Crystal, Symmetry, System, Theory, Result
Pt5Au, P4/mmm, at 15 GPa, DFT (PBEsol), lowest optical phonon at the zone centre (negative if imaginary) 56.88 cm⁻¹
Sn2AsI, R-3m, -, PET-OMAD-S (machine-learned potential), lowest optical phonon at the zone centre (negative if imaginary) 45.62 cm⁻¹
MgCu2SiS4, Pmn21, -, DFT (PBEsol), lowest optical phonon at the zone centre (negative if imaginary) 58.21 cm⁻¹; mean electronic relative permittivity 6.897; long-wavelength refractive index (mean over directions) 2.626
GdScO3, Pnma, -3% uniaxial strain parallel to [001], MACE-MPA-0 (machine-learned potential), lowest optical phonon at the zone centre (negative if imaginary) 80.56 cm⁻¹
ZrNi2Si2, I4/mmm, "ε_biax = -2.25% in the (110) plane, all other strains zero", GAM, lowest optical phonon at the zone centre (negative if imaginary) 236.4 cm⁻¹
Cs3AuI2, I4/mmm, -, PBEsol+D3, lowest optical phonon at the zone centre (negative if imaginary) 14.23 cm⁻¹
CaMgAgY, F-43m, +2.4% uniaxial strain parallel to [110], PET-OMat-S (machine-learned potential), lowest optical phonon at the zone centre (negative if imaginary) 59.97 cm⁻¹
RbNbO3, R3m, in the KNbO3 lattice, HSE06 hybrid DFT, lowest optical phonon at the zone centre (negative if imaginary) 175.3 cm⁻¹
NiGe, P213, -, WC, lowest optical phonon at the zone centre (negative if imaginary) 99.92 cm⁻¹
TlK4CuO2S, P4/mmm, -, MACE-MPA-0 (machine-learned potential), lowest optical phonon at the zone centre (negative if imaginary) -50.38 cm⁻¹
Li2NaTaS4, P-42m, +1.5% isotropic strain within the (001) plane, DFT (PBEsol), lowest optical phonon at the zone centre (negative if imaginary) 62.04 cm⁻¹; mean electronic relative permittivity 2.708; long-wavelength refractive index (mean over directions) 1.646; birefringence (extraordinary less ordinary index) -0.095
CaYSeS, R3m, under +1.2% shear between [0001] and [1-100], DFT (PBEsol), lowest optical phonon at the zone centre (negative if imaginary) 155.1 cm⁻¹
ordered CaCuSi0.5Ge0.5, P-6m2, in the Ca2Zn2SiGe lattice, HSE06 hybrid DFT, lowest optical phonon at the zone centre (negative if imaginary) 76.25 cm⁻¹
ordered PbS0.25Se0.5Te0.25, P4/mmm, -0.5% isotropic strain within the (001) plane, GFN1-xTB (tight binding), lowest optical phonon at the zone centre (negative if imaginary) -129.3 cm⁻¹
CaCu3B, P4mm, in the CaPd3B lattice, HSE06 hybrid DFT, lowest optical phonon at the zone centre (negative if imaginary) 98.13 cm⁻¹
LaCo2Ga2B, P4/mmm, -, r2SCAN meta-GGA, lowest optical phonon at the zone centre (negative if imaginary) 113.6 cm⁻¹
RbLaO2, R-3m, -, DFT (PBEsol), lowest optical phonon at the zone centre (negative if imaginary) 62.15 cm⁻¹; mean lattice thermal conductivity at 300 K 4.484 W/(m K); lattice thermal conductivity across the c axis at 300 K 5.542 W/(m K); lattice thermal conductivity along the c axis at 300 K 2.368 W/(m K); mean lattice thermal conductivity at 300 K with a single isotope of each element 4.503 W/(m K)
BaSrZnMoO6, F-43m, -, r2SCAN meta-GGA, lowest optical phonon at the zone centre (negative if imaginary) -69.50 cm⁻¹; mean electronic relative permittivity 4.852; long-wavelength refractive index (mean over directions) 2.203; birefringence (extraordinary less ordinary index) 0.000
In4NPAs2, Amm2, -, DFT (PBEsol), lowest optical phonon at the zone centre (negative if imaginary) 43.09 cm⁻¹
Si2CGe, P3m1, -, PET-MAD-S 1.6 (machine-learned potential), lowest optical phonon at the zone centre (negative if imaginary) 56.14 cm⁻¹
SrAu2MgGe, Imm2, -, DFT (PBEsol), lowest optical phonon at the zone centre (negative if imaginary) 53.28 cm⁻¹; electron-phonon coupling constant λ 0.481; electrons' mean free path at 300 K 6.495 nm
Zr3Sc2Zn, P4/mmm, -, PET-OMAD-S (machine-learned potential), lowest optical phonon at the zone centre (negative if imaginary) 73.05 cm⁻¹
HfNb2Mo3, Cmmm, -, HSE06 hybrid DFT, lowest optical phonon at the zone centre (negative if imaginary) 109.5 cm⁻¹
NaBrF2, P63/mmc, -, BLYP, lowest optical phonon at the zone centre (negative if imaginary) 38.36 cm⁻¹